Computed values

Task: estimate the HSE12 result for GaZnY (space group P63mc, #186).
Answer: calculated band gap 0.00 eV

Task: estimate the DFT (PBEsol) result for In4NP3 (space group R3m, #160) (ε_biax = +2% in the (0001) plane).
Answer: volume 23.4 Å³/atom

Task: estimate the r2SCAN with independent particles and HSE06's gap, where absorption reaches 1 per μm result for Tc2AcLaO10 (space group P-4m2, #115) (remark: by direct transitions alone, 0.16 eV above the indirect gap).
Answer: photon energy at which absorption reaches 1 per μm 3.10 eV

Task: estimate the r2SCAN with HSE06 band edges result for a Li-for-Sr substitution in TaInSr2O6 (space group I4/m, #87) (at the defect's most favorable μ limit) (remark: The perfect crystal gains by a distortion that a defect or a carrier set off in another calculation, so it is probably unstable at 0 K, and these numbers are for the undistorted form).
Answer: formation energy with Fermi level at valence band top (charge 0) 2.28 eV and formation energy with Fermi level at valence band top (charge -1) 3.31 eV